First-principles data

Within r2SCAN+rVV10, URhKSe3 (Cmcm) is found to have a d_NN(Rh–Se) of 2.44 angstrom, a d_NN(U–Se) of 2.82 angstrom and a d_NN(K–Se) of 3.27 angstrom.
ZnYCsSe3 (Cmcm) was studied in r2SCAN+rVV10, where its √⟨u²⟩ per Cartesian component for Cs at 298 K equals 0.148 angstrom, its √⟨u²⟩ per Cartesian component for Y at 298 K equals 0.101 angstrom, its √⟨u²⟩ per Cartesian component for Zn at 298 K equals 0.116 angstrom and its √⟨u²⟩ per Cartesian component for Se at 298 K equals 0.104 angstrom.
Within DFT-r2SCAN, PbBaS2 (Pm) (remark: without LO-TO splitting) is found to have a highest optical phonon frequency at Γ of 199 cm⁻¹.
CuBiBaSe3 (P21/m) was studied in r2SCAN+rVV10, where its mean vibrational wavenumber of the Ba sublattice equals 85 cm⁻¹, its mean vibrational wavenumber of the Bi sublattice equals 75 cm⁻¹, its mean vibrational wavenumber of the Cu sublattice equals 95 cm⁻¹ and its mean vibrational wavenumber of the Se sublattice equals 125 cm⁻¹.